[HSE06 hybrid DFT] monoclinic Ba2LaBiO6 [No. 12], Mn-for-Bi substitution: triple donor level (2+/3+) above Ev = 0.39 eV, triple donor level (2+/3+) below Ec = 3.11 eV, double donor level (+/2+) above Ev = 0.40 eV, double donor level (+/2+) below Ec = 3.09 eV, transition level (−/+) above Ev = 1.05 eV, transition level (−/+) below Ec = 2.45 eV
[r2SCAN meta-GGA] RbOH·H2O [Cmc21]: single-crystal elastic constant C44 = 8.7 GPa, single-crystal elastic constant C55 = 6.2 GPa, single-crystal elastic constant C66 = 22.2 GPa
[r2SCAN meta-GGA] orthorhombic Sr2YBiCu2O7 [No. 46]: hole effective mass along the b axis = 0.43 m_0, m*h,∥c = 0.54 m_0, hole eff. mass (a direction) = 20 m_0
[r2SCAN meta-GGA] W0.5Au0.5 [No. 229], random solid solution (remark: The cell didn't keep the structure that is given, since its atoms lie 0.37 Å (rms) from their sites and it was strained by 9%, so its values are those of a distorted form): cell volume per atom = 17 Å3/atom
[r2SCAN meta-GGA] tetragonal sodium tetrathiostannate [No. 114]: Kurtz–Perry effective second-harmonic generation coefficient dKP = 4.21 pm/V, maximum SHG coefficient d for parallel pump and harmonic polarizations = 5.75 pm/V, Miller δ = 0.190 pm/V
[HISS] tetragonal MgHg2ZnTe4 [No. 115]: cell volume per atom = 33 Å3/atom
[PET-OMAD-S (machine-learned potential)] triclinic AlGa3S6 [No. 1]: lowest Γ-point phonon frequency excluding acoustic modes (imaginary reported as negative) = 71.03 cm⁻¹
[r2SCAN+rVV10] monoclinic Ag5Br4F2 [No. 12]: energy width ΔE of the hyperbolic window = 0.66 eV, interband ε2 averaged over 800–2500 nm = 3.3